Task: estimate the r2SCAN+U result for NiRuF₆ (space group R3̄, rhombohedral).
Answer: mean Bader charge (Ni) 1.55 e, mean Bader charge (Ru) 2.24 e and mean Bader charge (F) -0.63 e

Task: estimate the PBEsol result for AgSn4 (space group Ccce).
Answer: calculated band gap 0.00 eV

Task: estimate the r2SCAN result for HfRhPtAu (space group I-4m2).
Answer: absorption of a small sphere in water (400 to 700 nm) 12 μm²/μm³ and absorption of a small sphere in water (700 to 1350 nm) 4.3 μm²/μm³

Task: estimate the r2SCAN with HSE06 band edges result for the H interstitial (Hᵢ) in B₂CS (space group I4̄2d, tetragonal) (under the most favorable growth conditions for the defect).
Answer: formation energy with Fermi level at valence band top (charge +1) 1.68 eV and formation energy with Fermi level at valence band top (charge -1) 4.75 eV